Calculated properties

tetragonal CuMg2InS4 in I-42m, neutral vacant In site (Va(In)), In-rich conditions / r²SCAN / defect formation energy (no ionic relaxation): 4.93 eV
silver subfluoride (Ag2F), neutral vacant F site (Va(F)), F-rich conditions / r²SCAN / defect formation energy (no ionic relaxation): 3.31 eV / change in total magnetization: 0.0 Bohr magnetons
tetragonal SrCuSeF in P4/nmm, neutral vacant Sr site (Va(Sr)), Sr-rich conditions / r²SCAN / defect formation energy (no ionic relaxation): 6.19 eV / change in total magnetization: 0.0 Bohr magnetons
hexagonal LaCo3Ga2 in P6/mmm, neutral vacant Co site (Va(Co)), 6l site at (0.18, 0.36, 0), under Co-rich conditions / r²SCAN / defect formation energy (no ionic relaxation): 0.46 eV / change in total magnetization: 0.2 Bohr magnetons